Simulation summary

Formula & Space group & Functional & Remark & Result \\
\hline
tetragonal Sn$_{2}$HfZrO$_{6}$ & P4/mmm, #123 & SevenNet-l3i5 (machine-learned potential) & - & cell volume V 145.1 Å³; number of formula units Z 1 \\
A15 triniobium germanide & Pm$\bar{3}$n, #223 & revTPSS & - & cell volume 133.8 Å³; number of atoms in the cell 8 \\
orthorhombic ZrTiSi$_{2}$ & Pmc2$_{1}$, #26 & PBE & - & volume of the unit cell 131.5 Å³; number of formula units Z 2 \\
cubic P$_{2}$O$_{3}$S$_{2}$ & I2$_{1}$3, #199 & r2SCAN+rVV10 & - & volume of the unit cell (28 atoms) 504.0 Å³ \\
rhombohedral DyAg3Te3 & R-3 & r2SCAN+rVV10 & - & unit cell volume (hexagonal axes) 1137 Å³; number of formula units Z 6; volume per atom 27.07 Å³ \\
CoFeSc2GaO7 & Pmma & r2SCAN+U & - & unit-cell volume 542.4 Å³; number of formula units Z 4 \\
orthorhombic Ta$_{3}$C$_{2}$ & Fddd, #70 & PBE & - & unit-cell volume (80 atoms) 1038 Å³ \\
trigonal Pb$_{7}$Ge$_{9}$ & P3m1, #156 & HSE06 & - & volume of the conventional unit cell 487.7 Å³; number of formula units Z 1 \\
cubic K2MnH6 & Fm-3m & r2SCAN & - & unit-cell volume 527.8 Å³; number of formula units Z 4 \\
PtPdNi4 & R-3m & PET-OMat-S (machine-learned potential) & - & unit-cell volume (hexagonal axes) 240.7 Å³; number of atoms in the cell 18 \\
CoCuAl & I4mm & PBEsol & - & unit cell volume (Z = 2) 69.19 Å³ \\
B27 iron monoboride & - & PET-OMat-S (machine-learned potential) & - & unit cell volume (Z = 4) 63.75 Å³ \\
rhombohedral In$_{3}$AlP$_{4}$ & R3m, #160 & r2SCAN+D3(BJ) & - & volume of the conventional unit cell (hexagonal axes) 576.5 Å³; number of formula units Z 3 \\
hexagonal Ti$_{3}$Te$_{4}$ & P6$_{3}$/m, #176 & PBEsol & - & unit-cell volume 354.6 Å³; number of formula units Z 2 \\
tetragonal Ga$_{4}$PAs$_{2}$Sb & P$\bar{4}$m2, #115 & WC & - & cell volume V (8 atoms) 190.5 Å³ \\
cubic ZnYScAl & F$\bar{4}$3m, #216 & LDA & - & volume of the unit cell (16 atoms) 316.4 Å³ \\
Zn4SSe2Te & Pmm2 & PBEsol & - & volume of the unit cell 182.7 Å³; number of formula units Z 1 \\
hexagonal Hf$_{3}$Os$_{3}$GeAs$_{2}$ & P$\bar{6}$2m, #189 & r2SCAN & - & unit cell volume 146.1 Å³; number of formula units Z 1; volume per atom 16.23 Å³ \\
Er2Co3Ge5 & C2/c & r2SCAN & - & unit cell volume (Z = 4) 631.6 Å³ \\
orthorhombic W$_{3}$MoS$_{6}$Se$_{2}$ & Imm2, #44 & PBE+D3(BJ) & - & unit cell volume (24 atoms) 432.6 Å³ \\
monoclinic HfWO$_{4}$ & P2$_{1}$/c, #14 & r2SCAN & - & cell volume V 280.3 Å³; number of formula units Z 4 \\
CuAgCl2 & P-4m2 & r2SCAN & - & cell volume V 90.01 Å³; number of atoms in the cell 4; volume per atom 22.50 Å³ \\
monoclinic AgBiO$_{3}$ (silver bismuthate) & C2/m, #12 & r2SCAN & - & unit-cell volume (Z = 4) 305.9 Å³ \\
tetragonal SmCr$_{2}$Si$_{2}$ & I4/mmm, #139 & PBEsol & - & cell volume V (10 atoms) 162.1 Å³; volume per atom 16.21 Å³ \\
monoclinic Au$_{3}$In$_{2}$Ag & C2/m, #12 & r2SCAN & - & cell volume V (12 atoms) 236.5 Å³ \\
hexagonal ZrW$_{2}$ & P6$_{3}$/mmc, #194 & HSE06 & - & volume of the conventional unit cell 221.1 Å³; number of formula units Z 4 \\
Pd5Cu & P-62m & r2SCAN & - & volume of the conventional unit cell 86.93 Å³; number of formula units Z 1 \\
rock-salt indium(II) telluride & - & revPBE & - & cell volume (8 atoms) 255.9 Å³ \\
rhombohedral WV$_{2}$C$_{2}$ & R$\bar{3}$m, #166 & vdW-DF3-opt1 & - & unit cell volume (hexagonal axes, Z = 3) 159.5 Å³; volume per atom 10.64 Å³ \\
NiO & Fm-3m & PW91 & doubtful & cell volume 71.89 Å³; number of atoms in the cell 8 \\
tetragonal Tl$_{2}$Ag$_{2}$TiS$_{4}$ & P4$_{2}$/mcm, #132 & r2SCAN+rVV10 & - & volume of the unit cell (18 atoms) 444.2 Å³; volume per atom 24.68 Å³ \\
orthorhombic Ba$_{3}$SrGe$_{2}$O$_{8}$ & Amm2, #38 & HSE06 & - & unit-cell volume (28 atoms) 401.9 Å³; volume per atom 14.35 Å³ \\